| Compound | Space group | Case | Functional | Remark | Result |
|---|---|---|---|---|---|
| AgHg2AlS4 | I-42m | Nd on Hg's site | DFT-HSE06 | 4f levels left out | transition level ε(1+/0) measured from the VBM 1.57 eV; transition level ε(1+/0) measured down from the CBM 0.00 eV |
| alpha-quartz silicon dioxide | - | hafnium-vacancy pair (Hf(Si)–v(O)) | PBE0 | - | transition level ε(0/1−) measured from the VBM 7.47 eV |
| GdFeO3-type barium zirconium sulfide | - | native sulfur interstitial | DFT-HSE06 | further charges may be stable | transition level ε(4+/2+) measured from the VBM 0.59 eV; transition level ε(4+/2+) measured down from the CBM 1.22 eV; transition level ε(2+/0) measured from the VBM 0.76 eV; transition level ε(2+/0) measured down from the CBM 1.05 eV |
| Cd3ZnTe4 | P-43m | Cd vacancy | DFT-HSE06 | - | transition level ε(2+/0) measured from the VBM 0.14 eV; transition level ε(2+/0) measured down from the CBM 1.57 eV; transition level ε(0/2−) measured from the VBM 0.55 eV; transition level ε(0/2−) measured down from the CBM 1.16 eV |